Computed values

Crystal	Space group	Functional	Result
MgAl2O4 spinel	Fd-3m	revPBE	unit cell volume 555.5 Å³; number of formula units Z 8; volume per atom 9.920 Å³
cubic ScF<sub>3</sub>	-	AM05	unit cell volume 65.48 Å³; number of formula units Z 1
P2S3	Pnma	optB88-vdW	unit cell volume (Z = 4) 416.3 Å³; volume per atom 20.82 Å³
CPb3	P3m1	WC	unit cell volume (Z = 3) 321.5 Å³
La<sub>2</sub>Cu<sub>2</sub>Al	P4/mbm, no. 127	r²SCAN	unit cell volume 232.0 Å³; number of atoms in the cell 10
SiO<sub>2</sub>	P6<sub>3</sub>22, no. 182	GGA-PBEsol	unit cell volume 183.1 Å³; number of formula units Z 4
CsSc(CO<sub>3</sub>)<sub>2</sub>	C2/c, no. 15	r²SCAN	unit cell volume (40 atoms) 574.4 Å³; volume per atom 14.36 Å³
Cs<sub>2</sub>AcLaSe<sub>4</sub>	P2/m, no. 10	TM	unit cell volume 294.0 Å³; number of formula units Z 1